Computed values

When Mn2VZn in P4/mmm is calculated with DFT (r2SCAN), the conventional cell volume is 56.24 Å³ and the number of formula units Z is 1. We ran r²SCAN+rVV10 on BaN2Zr in P4/nmm and found that its conventional cell volume is 144.6 Å³, its number of atoms in the cell is 8 and its volume per atom is 18.08 Å³. We ran DFT (r2SCAN) on MoNi9Si2 in P4/mmm and found that its conventional cell volume is 129.8 Å³ and its number of formula units Z is 1. We ran HSEsol on Cd26INaSe26 in F-43m and found that its conventional cell volume (Z = 4) is 6128 Å³ and its volume per atom is 28.37 Å³. When ordered ScZrFeSi1.5Ge0.5 in Cm is calculated with HSE12s, the conventional cell volume (20 atoms) is 321.3 Å³. We ran DFT (PBEsol) on hexagonal B2Re and found that its conventional cell volume is 53.95 Å³ and its number of atoms in the cell is 6. When NiCu2Al4 in Cmmm is calculated with DFT (PBEsol), the conventional cell volume is 190.6 Å³, the number of atoms in the cell is 14 and the volume per atom is 13.61 Å³. When KGeNO in Pmmn is calculated with MACE-MPA-0 (machine-learned potential), the conventional cell volume is 106.0 Å³ and the number of atoms in the cell is 8. When AsCu8Sb3 in P4mm is calculated with DFT (PBEsol), the conventional cell volume is 183.8 Å³ and the number of formula units Z is 1. We ran DFT (PBEsol) on ZnCd3 in Immm and found that its conventional cell volume is 163.2 Å³, its number of formula units Z is 2 and its volume per atom is 20.41 Å³. We ran DFT (r2SCAN) on CaSc6Se8 in Fm-3m and found that its conventional cell volume is 1311 Å³ and its number of formula units Z is 4. We ran DFT (r2SCAN) on Ca4GaP in P4/mmm and found that its conventional cell volume (6 atoms) is 178.6 Å³ and its volume per atom is 29.77 Å³. When Ag2TeCl6 in R-3 is calculated with r²SCAN+D3(BJ), the conventional cell volume (hexagonal axes) is 673.7 Å³, the number of formula units Z is 3 and the volume per atom is 24.95 Å³. When MoNZr in P-62m is calculated with DFT (r2SCAN), the conventional cell volume (9 atoms) is 117.1 Å³. We ran PET-OMAD-S (machine-learned potential) on W5Mo in C2/m and found that its conventional cell volume (Z = 2) is 187.7 Å³ and its volume per atom is 15.64 Å³. We ran BEEF-vdW on IrSnSe4 in P2/m and found that its conventional cell volume is 142.6 Å³ and its number of atoms in the cell is 6. When I3Li2 in R-3c is calculated with DFT (PBE), the conventional cell volume (hexagonal axes, Z = 6) is 951.4 Å³. When Ga4NP3 in P-43m is calculated with GFN1-xTB (tight binding), the conventional cell volume is 160.8 Å³ and the number of atoms in the cell is 8. We ran r²SCAN+rVV10 on Br6Cs2LiNp in Fm-3m and found that its conventional cell volume is 1375 Å³ and its number of atoms in the cell is 40. We ran DFT-LDA on CsCl-type AlNi and found that its conventional cell volume is 22.50 Å³, its number of formula units Z is 1 and its volume per atom is 11.25 Å³. When 2H-Se2W in P63/mmc is calculated with DFT-LDA, the conventional cell volume is 116.7 Å³ and the number of atoms in the cell is 6. When Mo2TcGe3Si3 in P212121 is calculated with DFT (r2SCAN), the conventional cell volume is 529.6 Å³ and the number of formula units Z is 4. When Ag4OSe in P4mm is calculated with SCAN+rVV10, the conventional cell volume (Z = 1) is 122.3 Å³. When Mg3Ti2N4 in P-3m1 is calculated with DFT (r2SCAN), the conventional cell volume (Z = 1) is 99.18 Å³.